DFT results

| crystal | symmetry | functional | result |
|---|---|---|---|
| haidingerite (CaHAsO4·H2O) | - | r²SCAN+rVV10 | electron mass within layers 0.52 m_e; electron density of states mass 0.51 m_e; effective density of conduction states at 300 K 9.2e+18 per cm³; distance to the next conduction band 0.49 eV; hole mass 16 m_e; hole mass within layers 13 m_e |
| C14H14Cu2I2N4 | P-1, No. 2 | r²SCAN+rVV10 | electron mass within layers 2.3 m_e; electron density of states mass 4.2 m_e; effective density of conduction states at 300 K 2.1e+20 per cm³; distance to the next conduction band 0.38 eV; hole mass 9.3 m_e; hole mass within layers 6.9 m_e |
| Zn3In2F8 | C2/m | r²SCAN+rVV10 | electron mass within layers 0.74 m_e; electron density of states mass 1.6 m_e; effective density of conduction states at 300 K 5.1e+19 per cm³; distance to the next conduction band 0.06 eV; hole mass 1.7 m_e; hole mass within layers 1.5 m_e |
| GaBrF | P-1 | r²SCAN+rVV10 | electron mass within layers 0.76 m_e; electron density of states mass 1.8 m_e; effective density of conduction states at 300 K 6.2e+19 per cm³; distance to the next conduction band 1.53 eV; hole mass 2.3 m_e; hole mass within layers 1.7 m_e |
| CsTi(C2O4)2·5H2O | P2_1/m, No. 11 | r²SCAN+U+rVV10 | electron mass within layers 3.1 m_e; electron density of states mass 4.4 m_e; effective density of conduction states at 300 K 2.3e+20 per cm³; distance to the next conduction band of its spin 0.06 eV; distance to the conduction bottom of the other spin 0.14 eV; hole mass within layers 49 m_e |
| SnO | Cmce | r²SCAN+rVV10 | electron mass within layers 0.27 m_e; electron density of states mass 0.91 m_e; effective density of conduction states at 300 K 2.2e+19 per cm³; distance to the next conduction band 0.78 eV; hole mass 0.80 m_e; hole mass within layers 2.7 m_e |
| PaHfSe4 | C2/m, No. 12 | r²SCAN+rVV10 | electron mass within layers 0.67 m_e; electron density of states mass 2.3 m_e; effective density of conduction states at 300 K 8.7e+19 per cm³; distance to the next conduction band of its spin 0.12 eV; hole mass 27 m_e; hole mass within layers 19 m_e |
| CuRhF5 | C2/c, No. 15 | r²SCAN+rVV10 | electron mass within layers 28 m_e; electron density of states mass 17 m_e; effective density of conduction states at 300 K 1.8e+21 per cm³; distance to the next conduction band of its spin 0.00 eV; hole mass 5.0 m_e; hole mass within layers 3.3 m_e |